Calculated properties

We ran r²SCAN on GePd4Y (Pmma, No. 51) and found that its distance to the convex hull is 100 meV atom⁻¹, its E_coh per atom is 4.76 eV atom⁻¹, its DOS at E_F is 0.29 per eV per atom, its unrenormalized Sommerfeld coefficient γ_0 is 4.08 mJ/(mol K²) and its crystal density is 9.42 g/cm3.
We ran PBEsol+DMFT on CrNiP2Sr (I-4m2, No. 119) and found that its γ_el is 10.375 mJ/(mol K²).
We ran r²SCAN on Cu6Sn5:Au,Al (6 Au_Cu per 12 Cu sites, 2 Al_Sn per 10 Sn sites) and found that its ΔV/V on formation from the elements is -1.29 %, its enthalpy of formation from the elements is -0.138 eV/atom and its decomposition energy (compound minus competing phases) is 0.052 eV/atom.
We ran r²SCAN on amorphous FeCoBP alloy (atomic ratio Fe:Co:B:P = 57:10:20:13) (remark: a learned potential made the glass) and found that its vibrational entropy at 300 K is 2.89 k_B per atom and its zero-point energy (ZPE) is 51.9 meV atom⁻¹.
We ran r²SCAN+rVV10 on SrSnSb (Cmcm) and found that its distance to the convex hull is 118 meV atom⁻¹, its E_coh per atom is 3.40 eV atom⁻¹, its DOS at E_F is 0.60 per eV per atom, its unrenormalized Sommerfeld coefficient γ_0 is 4.26 mJ/(mol K²), its crystal density is 5.34 g/cm3 and its formation energy with SOC is -0.667 eV atom⁻¹.
We ran r²SCAN+rVV10 on Br4HPd (C2/c, No. 15) and found that its distance to the convex hull is 79 meV atom⁻¹, its E_coh per atom is 2.36 eV atom⁻¹, its DOS at E_F is 0.28 per eV per atom, its unrenormalized Sommerfeld coefficient γ_0 is 4.02 mJ/(mol K²) and its crystal density is 4.26 g/cm3.
We ran PBEsol+DMFT on NbSn2S3Se3 (R3) (at 4 GPa) and found that its γ_el is 4.905 mJ/(mol K²).
We ran r²SCAN on Pd4Ti3Zn2 (C2/m, No. 12) and found that its distance to the convex hull is 23 meV atom⁻¹, its E_coh per atom is 4.27 eV atom⁻¹, its DOS at E_F is 0.53 per eV per atom, its unrenormalized Sommerfeld coefficient γ_0 is 11.25 mJ/(mol K²) and its crystal density is 8.68 g/cm3.
We ran r²SCAN+rVV10 on La3GdO (Pm-3m) and found that its E_coh per atom is 5.23 eV atom⁻¹, its DOS at E_F is 0.78 per eV per atom, its unrenormalized Sommerfeld coefficient γ_0 is 9.20 mJ/(mol K²) and its crystal density is 7.08 g/cm3.
We ran r²SCAN on Ba2TiTaO6 (P4/mmm) and found that its min. optical phonon freq. at Γ (imag. as negative) is 102.6 cm⁻¹, its coefficient of linear expansion at 300 K averaged over the three principal axes is 7.832 10⁻⁶/K, its Gruneisen gamma at 300 K is 1.665, its isobaric heat capacity at 300 K is 207.3 J/(mol K) and its absolute entropy at 298.15 K is 219.4 J/(mol K).
We ran r²SCAN on Hf2Ru3Zr (P4/mmm, No. 123) and found that its distance to the convex hull is 1 meV atom⁻¹, its E_coh per atom is 7.03 eV atom⁻¹, its DOS at E_F is 0.20 per eV per atom, its unrenormalized Sommerfeld coefficient γ_0 is 2.76 mJ/(mol K²), its crystal density is 12.23 g/cm3 and its formation energy with SOC is -0.820 eV atom⁻¹.
When AlZr3N2 (P63/mmc) is calculated with r²SCAN, the distance to the convex hull is 46 meV atom⁻¹, the E_coh per atom is 6.48 eV atom⁻¹, the DOS at E_F is 0.39 per eV per atom, the unrenormalized Sommerfeld coefficient γ_0 is 5.46 mJ/(mol K²) and the crystal density is 6.11 g/cm3.
We ran r²SCAN on CuAlOSe (P4/nmm) and found that its distance to the convex hull is 447 meV atom⁻¹, its E_coh per atom is 4.44 eV atom⁻¹, its DOS at E_F is 0.22 per eV per atom, its unrenormalized Sommerfeld coefficient γ_0 is 2.12 mJ/(mol K²) and its crystal density is 5.68 g/cm3.
When C2H8Li2N8O8 (C2/c, No. 15) is calculated with r²SCAN+rVV10, the vibrational entropy at 50 K is 28 J/(mol K), the vibrational entropy at 100 K is 95 J/(mol K), the vibrational entropy at 200 K is 238 J/(mol K), the vibrational entropy at 298 K is 361 J/(mol K), the vibrational entropy at 600 K is 664 J/(mol K) and the vibrational entropy at 1000 K is 941 J/(mol K).
We ran r²SCAN on BCo2HfRu (P4/mmm, No. 123) and found that its distance to the convex hull is 117 meV atom⁻¹, its E_coh per atom is 6.06 eV atom⁻¹, its DOS at E_F is 0.37 per eV per atom, its unrenormalized Sommerfeld coefficient γ_0 is 4.40 mJ/(mol K²), its crystal density is 11.09 g/cm3 and its formation energy with SOC is -0.399 eV atom⁻¹.
When Mg6Ti2NbPb3 (C2/m) is calculated with PBEsol+DMFT, the γ_el is 26.89 mJ/(mol K²).